DFT results

When a neutral Ge interstitial in AuCu2GeTe4 (I-42m) (32-atom cell) is calculated with DFT (PBEsol), the average DOS within approximately ±0.4 eV of the Fermi level is 0.291 states/eV per atom.
When WC-type ZrTe is calculated with r2SCAN meta-GGA, the volumetric mass density is 7.49 g/cm³, the decomposition energy (negative if stable) is -26 meV per atom, the E_coh per atom is 5.02 eV atom⁻¹ and the Fermi-level density of states is 0.12 per eV per atom.
We ran r2SCAN+rVV10 with HSE06 band edges on the SnSb2Te4 (0001)/Bi2Al4O9 (010) heterojunction and found that its Ev(SnSb2Te4) - Ev(Bi2Al4O9) is 1.76 eV and its Ec(SnSb2Te4) - Ec(Bi2Al4O9) is -1.88 eV.
We ran r2SCAN and HSE06 on magnesium manganese selenide (Mg6MnSe8) (Fm-3m, cubic) and found that its ε_inf is 7.23, its ε_ionic is 8.17, its n is 2.69, its birefringence Δn is 0.000, its below-gap reflectance is 0.209 and its electronic polarisability is 51.6 Å³ per formula unit.
When the Ta-W-Mn compound Ta6W5Mn (Immm, orthorhombic) is calculated with r2SCAN meta-GGA, the N(EF) including spin-orbit coupling is 0.66 per eV per atom and the cohesion energy calculated with SO coupling is 7.26 eV atom⁻¹.
When strontium carbide (Sr2C3) (Fdd2, orthorhombic) is calculated with r2SCAN meta-GGA, the E_hull is 22 meV per atom, the E_coh per atom is 5.44 eV atom⁻¹ and the volumetric mass density is 3.72 g/cm³.
We ran r2SCAN meta-GGA on Pd4Cu3As2 (P-3m1) and found that its free-carrier plasma frequency is 5.30 eV, its RMS Fermi velocity is 7.04 ×10⁵ m/s, its λ × ρ0 is 12.5 ×10⁻¹⁶ Ω m², its ωp,min is 3.36 eV, its Drude plasma energy (maximum over directions) is 6.05 eV and its figure of merit ρλ along the optimal transport axis is 9.69 ×10⁻¹⁶ Ω m².
We ran r2SCAN meta-GGA on MnCoAs (P-62m) and found that its imaginary part of the interband dielectric function at 3 eV is 12 and its imaginary part of the interband dielectric function at 5 eV is 9.1.